First-principles data

Calculations on ZnPt2Sr2 (Immm, no. 71) with DFT-r2SCAN yield a product of resistivity and electron mean free path along the least favourable axis of 23.5 ×10⁻¹⁶ Ω m².

With DFT-r2SCAN, we obtain for Pt3Rh12Mn (P4/mmm, no. 123) a product of resistivity and electron mean free path along the least favourable axis of 8.64 ×10⁻¹⁶ Ω m² and a degree of spin polarization of the current of 19 %.

Calculations on Ni3Ca2Ge (P63/mmc, no. 194) with DFT-r2SCAN yield a product of resistivity and electron mean free path along the least favourable axis of 31.5 ×10⁻¹⁶ Ω m².

Calculations on YMgAu (P-62m) with DFT-r2SCAN yield a product of resistivity and electron mean free path along the least favourable axis of 24.7 ×10⁻¹⁶ Ω m².

Calculations on Ti2V3Cr (R-3m) with DFT-r2SCAN yield a product of resistivity and electron mean free path along the least favourable axis of 12.8 ×10⁻¹⁶ Ω m² and a degree of spin polarization of the current of 9 %.

With DFT-r2SCAN, we obtain for Al5AgPtLa (Imm2, no. 44) a product of resistivity and electron mean free path along the least favourable axis of 21.8 ×10⁻¹⁶ Ω m².

With DFT-r2SCAN, we obtain for Ti3Nb2B6 (Cmmm) a product of resistivity and electron mean free path along the least favourable axis of 28.2 ×10⁻¹⁶ Ω m².

Calculations on Ni18Bi3AsS16 (I4/mmm, no. 139) with DFT-r2SCAN yield a product of resistivity and electron mean free path along the least favourable axis of 64.6 ×10⁻¹⁶ Ω m².